Computed values

crystal; space group; theory; result
TiCuSb; I4/mmm; DFT-r2SCAN; "electrons per atom (filled shells, Ti 3d) 3.1; band centre from the Fermi level (filled shells, Ti 3d) -2.08 eV; electrons per atom (filled shells, Cu 3d) 9.7; band centre from the Fermi level (filled shells, Cu 3d) -3.60 eV; electrons per atom (filled shells, Sb 5s) 1.6; band centre from the Fermi level (filled shells, Sb 5s) -10.79 eV"
Sr2BiGeSe5; Cmc21; r2SCAN+rVV10; "electrons per atom (filled shells, Se 4p) 4.8; band centre from the Fermi level (filled shells, Se 4p) -3.43 eV"